Compound; Space group; Functional; Direct absorption at 589 nm [per μm]; Efficiency of an ideal solar cell 0.5 μm thick by direct absorption [%]
TaCoRuSn; F-43m, No. 216; r2SCAN shifted to the HSE06 gap; 14; 10.1
La3Cu3Sb4; I-43d, No. 220; r2SCAN shifted to the HSE06 gap; 59; 14.5
Ba6NpO8; Fm-3m, No. 225; r2SCAN shifted to the HSE06 gap; 0.00; 9.8
type-II clathrate Si; Fd-3m; r2SCAN shifted to the HSE06 gap; 0.22; 11.4